| crystal | symmetry | case | method | remark | result | experiment |
|---|---|---|---|---|---|---|
| Ag3Pt | Pm-3m | - | DFT (PBEsol) | - | α_V/3 (300 K) 13.29 ppm/°C; average Grüneisen parameter at 300 K 2.423; C_p at 300 K 100.40 J/(mol K); entropy at 298.15 K 160.56 J/(mol K) | - |
| SrGaGeH | #156 | - | DFT (PBEsol) | - | lowest optical phonon frequency at Γ (imaginary shown as negative) 118.9 cm-1; α_V/3 (300 K) 14.67 ppm/°C; CTE perpendicular to c at 300 K 10.69 ppm/°C; linear thermal expansivity along c at 300 K 22.64 ppm/°C; average Grüneisen parameter at 300 K 1.234; C_p at 300 K 78.64 J/(mol K) | - |
| Cs3Ag4C16Cl7 | #6 | - | a learned potential, harmonic, on a structure that the potential relaxed and DFT didn't | - | ω_upper/ω_lower of the lowest phonon gap (MLIP, 1 if none) 1; ZPE (MLIP) 101.3 meV atom⁻¹; vibrational entropy at 298 K from a machine-learning potential 735 J/(mol K) | - |
| B1 niobium monocarbide (NbC) | - | - | PET-OMAD-S (machine-learned potential) | - | α_V/3 (300 K) 9.148 ppm/°C; average Grüneisen parameter at 300 K 2.547; C_p at 300 K 38.68 J/(mol K); entropy at 298.15 K 41.34 J/(mol K) | linear thermal expansion coefficient = 6.5 10⁻⁶/K (face-centred cubic, 293 to 1273 K), heat capacity = 8.92 cal/(mol K) (298 K), standard entropy = 8.9 cal/(mol K) (298 K) |
| rock-salt titanium mononitride (TiN) | - | - | PBEsol, harmonic, at constant volume | - | isochoric heat capacity at T = 298 K from harmonic lattice dynamics (DFT-PBEsol) 36.4 J/(mol K) | heat capacity = 37.07 J/(mol K) (rock-salt, 298 K) |
| RuSb2Te | #14 | element: Sb | r²SCAN, harmonic | - | ω_upper/ω_lower of the lowest phonon gap (r2SCAN, 1 if none) 1; zero-point energy E_ZP from r2SCAN phonons 28.6 meV atom⁻¹; vibrational contribution to the entropy at 298 K using the r²SCAN functional 140.0 J/(mol K); r2SCAN Sb-projected mean phonon frequency ⟨ω⟩ 141 cm-1; average force constant of the Sb atoms from the r2SCAN meta-GGA 161 N/m; 1D u_rms(Sb) at 0 K (r2SCAN) 0.0341 Å | - |
| CoTi2S4 | #227 | double counting: fixed, kelvin: 600 | PBEsol+DMFT at 600 K with a fixed double counting | - | DMFT magnetic-ion character of the band-edge states (lesser of the two edge values, 0 if there is no gap or a broad band defines it) 0.0 %; electronic heat capacity coefficient by DMFT 64.4 mJ/(mol K²) | - |
| ScV2B4C | #166 | - | PET-MAD, harmonic (on a structure that the potential relaxed and DFT didn't) | - | ω_upper/ω_lower of the lowest phonon gap (MLIP, 1 if none) 1.1; ZPE (MLIP) 87.5 meV atom⁻¹; vibrational entropy at 298 K from a machine-learning potential 100.8 J/(mol K); lattice specific heat C_v at 298 K (harmonic phonons, ML potential) 131.2 J/(mol K) | - |
| chalcopyrite copper gallium telluride (CuGaTe2) | #122 | - | DFT (PBEsol) | - | lowest optical phonon frequency at Γ (imaginary shown as negative) 54.06 cm-1; α_V/3 (300 K) 8.280 ppm/°C; average Grüneisen parameter at 300 K 0.929; C_p at 300 K 96.52 J/(mol K); entropy at 298.15 K 161.08 J/(mol K) | linear thermal expansion coefficient = 6.9 10⁻⁶/K (chalcopyrite, 300 K) |
| NaTl-type LiZn | #227 | - | DFT (PBEsol) | - | lowest optical phonon frequency at Γ (imaginary shown as negative) 149.8 cm-1; α_V/3 (300 K) 27.09 ppm/°C; average Grüneisen parameter at 300 K 1.479; C_p at 300 K 46.38 J/(mol K); entropy at 298.15 K 57.82 J/(mol K) | - |
| B1 rubidium hydride (RbH) | - | - | PET-OMAD-S (machine-learned potential) | doubtful | α_V/3 (300 K) 31.74 ppm/°C; average Grüneisen parameter at 300 K 1.067; C_p at 300 K 39.94 J/(mol K); entropy at 298.15 K 64.96 J/(mol K) | - |
| full-Heusler LiIrGa2 | - | - | DFT (PBEsol) | - | lowest optical phonon frequency at Γ (imaginary shown as negative) 149.2 cm-1; α_V/3 (300 K) 12.80 ppm/°C; average Grüneisen parameter at 300 K 1.915; C_p at 300 K 94.08 J/(mol K); entropy at 298.15 K 132.08 J/(mol K) | - |
| Ca2Pd2Zn | #71 | element: Zn | r²SCAN, harmonic, at constant volume | - | lattice specific heat at 298 K in the harmonic approximation (r2SCAN) 120.0 J/(mol K) | - |
| wurtzite zinc sulphide (ZnS) | - | wurtzite starting geometry | DFT (PBEsol) | - | lowest optical phonon frequency at Γ (imaginary shown as negative) 69.07 cm-1; α_V/3 (300 K) 6.459 ppm/°C; CTE perpendicular to c at 300 K 6.770 ppm/°C; linear thermal expansivity along c at 300 K 5.836 ppm/°C; average Grüneisen parameter at 300 K 0.787; C_p at 300 K 45.20 J/(mol K) | linear thermal expansion coefficient = 6.2 10⁻⁶/K (wurtzite 2H, 298 K, average coefficient); ZnS (phase not stated): Grüneisen parameter = 0.76 (298 K), heat capacity = 45 J/(mol K) |
| SmMo2Si2C | P4/mmm | - | PBEsol, quasi-harmonic to first order, at constant pressure | - | molar heat capacity C_p at 300 K using the PBEsol functional 130.8 J/(mol K) | - |
| Na3LuH2Si2O8 | P-1 | - | a learned potential, quasi-harmonic to first order, at constant pressure, on a structure that the potential relaxed and DFT didn't | - | C_p at 300 K (MLIP) 270 J/(mol K) | - |